Calculated properties

Q: What does r2SCAN meta-GGA give for Zr3Ga2Ge3Te (space group Pmmn)?
A: The Wulff-averaged surface energy is 0.31 J/m^2, the fraction of the Wulff shape covered by the predominant {hkl} family is 84 %, the flatness of the equilibrium crystal habit is 9.18, the elongation ratio of the Wulff shape is 1.16 and the equilibrium morphology sphericity is 0.44.

Q: What does r2SCAN meta-GGA give for RbSr6InNb16O32 (space group Pm)?
A: The Wulff-averaged surface energy is 0.55 J/m^2, the fraction of the Wulff shape covered by the predominant {hkl} family is 75 %, the flatness of the equilibrium crystal habit is 5.63, the elongation ratio of the Wulff shape is 1.03, the equilibrium morphology sphericity is 0.57 and the formation energy of a 5-nanometer particle is -2.671 eV/atom.